First-principles data

When Fe2GeO5 [P-1, #2] is calculated with hybrid DFT (HSE06), the unit-cell volume (Z = 4) is 353.6 Å³.
We ran DFT (r2SCAN) on CdGaAsS [Pmm2] and found that its cell volume is 287.6 Å³ and its number of atoms in the cell is 12.
When quaternary Heusler CoMnNiSn is calculated with DFT-PBE, the cell volume is 220.6 Å³, the number of atoms in the cell is 16 and the volume per atom is 13.79 Å³.
When AlGa2PSb2 [I-4m2, #119] is calculated with PET-MAD-S 1.6 (machine-learned potential), the unit cell volume (Z = 2) is 311.9 Å³.
When RhSbAs [P21/c] is calculated with DFT (r2SCAN), the cell volume V (12 atoms) is 236.8 Å³.
When ZnCo3Fe8O16 [P1] is calculated with DFT (r2SCAN), the unit-cell volume (Z = 1) is 292.0 Å³.
We ran DFT (r2SCAN) on O6PbTa2 [Amm2, #38] and found that its unit-cell volume is 250.2 Å³ and its number of atoms in the cell is 18.
We ran DFT-PBE on HfNi3Pt3Zr [P63/mmc, #194] and found that its volume of the conventional unit cell is 238.9 Å³ and its number of atoms in the cell is 16.
We ran PET-OMat-S (machine-learned potential) on Cu12SbSn3 [Pmm2, #25] and found that its cell volume V (16 atoms) is 233.6 Å³ and its volume per atom is 14.60 Å³.
We ran DFT-PBEsol on ordered MgSn0.5Si0.5O3 [C2/m, #12] and found that its volume of the conventional unit cell (20 atoms) is 190.7 Å³.
We ran DFT (r2SCAN) on InLiRb4Sn3 [Cc, #9] and found that its unit cell volume is 1460 Å³ and its number of atoms in the cell is 36.
When Ca2IrO3 [Immm, #71] is calculated with DFT (r2SCAN), the cell volume V is 156.3 Å³ and the number of formula units Z is 2.